Computed values

Compound & Space group & Case & Functional & Remark & Result \\
\hline
PdV₂TiN & P4/mmm, tetragonal & - & r2SCAN & - & bulk modulus K 199 GPa \\
BaIr3Zn2 & P6/mmm & - & r2SCAN & - & Zn quadrupolar coupling constant CQ (absolute value) 28.3 MHz; highest nuclear quadrupole resonance frequency of zinc 8.49 MHz \\
RhGeTe₃ & R3̄, rhombohedral & - & r²SCAN+rVV10 & - & average Bader volume per Rh atom 17.8 Å^3; average Bader volume per Ge atom 20.3 Å^3; average Bader volume per Te atom 32.0 Å^3 \\
V3Mo2Cr2 & C2/m & - & r2SCAN & - & highest spin moment in any atom-centred sphere 1.91 μ_B \\
PuB₃F₁₂ & P6₃/m, hexagonal & - & r²SCAN+U & - & V/N 12.8 Å³ per atom \\
Ce₂CaCs₂S₆ & C2/m, monoclinic & - & r²SCAN+rVV10 & - & average Bader volume per Cs atom 38.0 Å^3; average Bader volume per Ca atom 13.7 Å^3; average Bader volume per Ce atom 18.5 Å^3; average Bader volume per S atom 34.5 Å^3 \\
Sn₂Al₃PtMg₃ & P6̄2m, hexagonal & - & r2SCAN & - & λ_dip (reflectance) 490 nm; reflectance at the local minimum of the reflection spectrum 59 % \\
ilmenite-type SnZnO₃ & - & N_O & r²SCAN with HSE06 band edges & - & PL band width W(300 K) for hole capture by the -1 state 0.54 eV \\
Sc0.25Zr0.75Al3 & Pm-3m & random alloy & r2SCAN & - & average Sc–Al bond length 2.88 Å; average Zr–Al bond length 2.89 Å \\
MgAg₂SiS₄ & I4̄, tetragonal & P_Si & r²SCAN with HSE06 band edges & - & number of singly occupied orbitals in the +1 charge state 0.00; number of singly occupied orbitals in the 0 charge state 1; number of singly occupied orbitals in the -1 charge state 0.00 \\
CaIn₂Ge & Fm3̄m, cubic & - & HSEsol & - & V/N 24.9 Å³ per atom \\
Mg2AsN3 & Cmc21 & - & HSE06 & - & ε∞ 4.25; refractive index n 2.06; refractive index anisotropy (Δn) 0.062; electronic zero-frequency reflectivity R(0) 0.120; αe 8.92 Å³ per formula unit \\
NpMnMg₂O₈ & Cmmm, orthorhombic & - & r2SCAN & - & a-axis hole effective mass 3.2 m_0; hole effective mass along the c axis 4.4 m_0; hole effective mass along the b axis 5.7 m_0 \\
TaC & P6₃/mmc, hexagonal & started as wurtzite & PBEsol & - & DOS within ~0.2 eV of EF 0.416 states/eV per atom; average vF 6.383 10⁵ m/s; energy difference ΔE vs. the rock salt (B1) structure 220.8 meV atom⁻¹ \\
Zn₂CuGd & Cmcm, orthorhombic & - & r²SCAN+rVV10 & - & ΔE vs. competing phases 13 meV atom⁻¹; N(EF) 0.47 per eV per atom \\
marcasite-type NiSb₂ & - & - & r2SCAN & - & ε″ (interband, 3 eV) 19; ε″ (interband, 5 eV) 6.5 \\
NiGe/GaN(0001̄) metal-semiconductor junction & - & - & r²SCAN with HSE06 band edges & this method failed its lab check & electron Schottky barrier 0.84 eV; hole Schottky barrier 2.31 eV \\
Pd₂NiSr₈ & C2/m, monoclinic & - & r²SCAN+rVV10 & - & magnetic polarization J 0.010 T; Fermi-level spin polarization 2 % \\
β-K2SO4-type Ba₂SiO₄ & - & (101)-oriented surface, terminated by 2 O over Ba, from the bulk band edges & r2SCAN & - & surface electron affinity (EA) -0.27 eV \\
Rh₄MoW & C2/m, monoclinic & - & r2SCAN & - & calculated band gap 0.00 eV \\
P-6m2 NbN(10-10) on I4/mmm SnF4(001) & - & - & r²SCAN+rVV10 & this method failed a lab check: work of separation & interface separation energy 0.37 J/m^2 \\
Rb3CaCe3S8 & R-3m & - & r²SCAN+rVV10 & - & magnetic polarization J 0.026 T; Fermi-level spin polarization 100 % \\
CuRuZrSc & P4mm, tetragonal & - & r2SCAN & - & reflectance at 450 nm 47 %; reflectance at 550 nm 50 %; reflectance at 633 nm 50 %; reflectance at 650 nm 51 % \\
La₂AsSe & I4₁/amd, tetragonal & - & r²SCAN+rVV10 & - & Fermi-level DOS projected onto La 5d orbitals (per eV per La atom) 0.56; Fermi-level DOS projected onto La 4f orbitals (per eV per La atom) 0.11; Fermi-level DOS projected onto As 4s orbitals (per eV per As atom) 0.002; Fermi-level DOS projected onto As 4p orbitals (per eV per As atom) 0.080; Fermi-level DOS projected onto Se 4p orbitals (per eV per Se atom) 0.046 \\